Calculated properties

Task: estimate the r2SCAN meta-GGA result for TaGaC [Ama2].
Answer: calculated density 10.47 g/cm^3, E$_{hull}$ (compound itself excluded from the hull) 43 meV atom⁻¹, cohesive energy 6.55 eV/atom and DOS at E$_F$ 0.29 per eV per atom

Q: What does r2SCAN meta-GGA give for NiAl$_2$Si$_2$ [Immm]?
A: The density of states at the Fermi energy is 0.23 per eV per atom.

Task: estimate the r2SCAN+rVV10 result for TeSe5 [C2] (at 600 K).
Answer: median group velocity v$_g$ of the heat carriers in the direction of maximum thermal conductivity 1.5 km s⁻¹ and median relaxation time of heat-carrying phonons along the highest-κ direction 3.9 ps

Q: What does r2SCAN shifted to the HSE06 gap give for double perovskite LiBa2ReO6 [Fm-3m]?
A: The photon energy at which the direct absorption coefficient reaches 10 μm⁻¹ is 3.85 eV, the linear absorption coefficient (direct transitions, 589 nm) is 0.00 per μm and the ideal PCE at 0.5 μm absorber thickness (direct transitions only) is 1.0 %.

Q: What does r2SCAN+U give for CuSn(BO3)2 [P-1]?
A: The zz component of the B electric-field-gradient tensor in its principal axis system is 2.76 ×10²¹ V/m², the η$_Q$(B) is 0.11, the magnitude of the B quadrupole coupling constant is 2.71 MHz and the highest-frequency B NQR line is 1.36 MHz.

Task: estimate the r2SCAN+rVV10 result for Rb3USe4 [P2/c].
Answer: largest local spin moment inside an integration sphere 1.35 μ_B

Q: What does r2SCAN+rVV10 with HSE06 band edges give for a Te$_{i}$ center in Au$_3$NbTe$_4$ [P$\bar{4}$3m]?
A: The unpaired electron count at charge +2 is 0.00, the unpaired electron count at charge 0 is 0.00 and the unpaired electron count at charge -1 is 1.

Q: What does r2SCAN meta-GGA give for a (10$\bar{1}$4)-oriented CdZnSeS surface [R3m] (Cd-terminated, with S beneath and, on the other side, Zn-terminated, with Se beneath)?
A: The average surface energy is 0.40 J m-2 and the azimuthally averaged mean surface stress (tensile > 0) is 0.4 N/m.